DFT results

Ag6TeF12 (R-3); r²SCAN; nearest neighbours (Te–F) 2.06 Å; nearest neighbours (Ag–F) 2.21 Å
MgRhIn4 (Pmma); r²SCAN; nearest neighbours (Rh–In) 2.64 Å; nearest neighbours (Mg–Rh) 2.67 Å
potassium germyl (P2_1/m); r²SCAN; nearest neighbours (Ge–H) 1.59 Å; nearest neighbours (K–H) 2.84 Å
Ag2InF5 (Pnma); r²SCAN; nearest neighbours (In–F) 2.08 Å; nearest neighbours (Ag–F) 2.43 Å
Na2ErWO4(PO4) (Ibca); r²SCAN; nearest neighbours (P–O) 1.53 Å; nearest neighbours (W–O) 1.77 Å; nearest neighbours (Er–O) 2.24 Å; nearest neighbours (Na–O) 2.27 Å
Na2CuV2O4F6·2H2O (P21/c); r²SCAN+U; nearest neighbours (O–H) 0.98 Å; nearest neighbours (V–O) 1.60 Å; nearest neighbours (V–F) 1.87 Å; nearest neighbours (Cu–O) 1.94 Å; nearest neighbours (Na–F) 2.25 Å
LaPd8Pt4 (I4/mmm); r²SCAN; nearest neighbours (Pd–Pt) 2.64 Å; nearest neighbours (Pd–Pd) 2.76 Å; nearest neighbours (La–Pd) 3.16 Å
Rb2PoS3 (P2_1/c); r²SCAN+rVV10; nearest neighbours (Po–S) 2.47 Å; nearest neighbours (Rb–S) 3.29 Å